{"formula": "GaSe", "sg": "C2/m, No. 12", "case": "P substituting for Se (P_Se), 4i, frac. coords. 0.34 0 0.32, growth conditions minimizing the defect's E_form", "xc": "r2SCAN+rVV10 with HSE06 band edges", "defect formation energy of the +1 charge state for E_F at the valence band edge [eV]": 1.72, "defect formation energy of the 0 charge state for E_F at the valence band edge [eV]": 1.32, "defect formation energy of the -1 charge state for E_F at the valence band edge [eV]": 1.80}
{"formula": "ScBeB2", "sg": "Cmcm", "xc": "r2SCAN meta-GGA", "formation enthalpy [eV/atom]": -0.64}
{"formula": "TaMo", "sg": "P4/nmm, No. 129", "xc": "r2SCAN meta-GGA", "G [GPa]": 83.9, "elastic modulus (E) [GPa]": 225, "lateral contraction ratio ν": 0.34, "ρ_calc [g/cc]": 13.8, "incompressibility K [GPa]": 238, "universal anisotropic index": 0.57}
{"formula": "ordered Ge₀.₁₈₇₅Si₀.₈₁₂₅", "sg": "P1, No. 1", "case": "Co substituting for Ge (Co_Ge)", "xc": "r2SCAN, against HSE06's band edges", "donor level below the CBM [eV]": 0.75, "defect acceptor level above the valence band edge [eV]": 0.67, "depth of the defect's deepest level from the nearer band edge [eV]": 0.43}
{"formula": "Y5Si3H", "sg": "P63/mcm", "xc": "r2SCAN, from the Fermi surface", "average unscreened plasma frequency [eV]": 2.15}
{"formula": "Y₂O₂(CO₃)", "sg": "Cmcm, No. 63", "xc": "r2SCAN meta-GGA", "electronic part of the relative permittivity (ε_el)": 3.47, "ionic dielectric constant": 8.65, "refractive index": 1.86, "birefringence Δn": 0.107, "reflectivity below the band gap": 0.091, "electronic polarizability volume [Å³ per formula unit]": 10.5}
{"formula": "Sc₅Co₄Pb", "sg": "P4/mmm, No. 123", "xc": "DFT (PBEsol)", "polycrystalline shear wave velocity [km s⁻¹]": 2.462, "Debye temperature derived from elastic moduli [K]": 322.4}
{"formula": "Ti₃Fe₃CN₅", "sg": "P3m1, No. 156", "xc": "r2SCAN meta-GGA", "remark": "doubtful: the run may have ended in a false, metastable or unconverged electronic or spin state", "ρ_calc [g/cc]": 6.022, "average nearest-neighbor distance ⟨d_NN⟩ [Å]": 2.052, "a [Å]": 2.973, "unit-cell edge length c [Å]": 14.17, "Fe-site bond length averaged over the 6 nearest neighbours [Å]": 2.061}
{"formula": "Sr₃US₇", "sg": "Imm2, No. 44", "xc": "r2SCAN+rVV10", "ΔE_hull [meV per atom]": 12, "atomization energy per atom [eV/atom]": 4.89, "ρ_calc [g/cc]": 4.41, "E_form (SOC) [eV/atom]": -1.845}
{"formula": "gamma-MnP₄", "case": "Si substituting for P (Si_P), on the 4a site, fractional coordinates 0.03, 0.42, 0.76", "xc": "r2SCAN with HSE06 band edges", "N_unpaired (q = 0)": 1, "N_unpaired (q = -1)": 0.00}
{"formula": "CuAl (001)/NbGa₃ (001) stack", "xc": "r2SCAN+rVV10", "work of separation (WoS) [J/m^2]": 2.48, "smallest cross-interface atomic separation [Å]": 2.32, "Φ(film) − Φ(substrate) [eV]": 0.05}
{"formula": "AcNbON₂", "sg": "P4mm, No. 99", "xc": "r2SCAN meta-GGA", "formation enthalpy [eV/atom]": -2.05}